{"compound": "Nb1 O4 Rh1", "space_group": "C2/m", "system": "without spin polarization", "method": "DFT-r2SCAN", "density [g/cm³]": 6.40, "cohesive energy [eV/atom]": 5.90}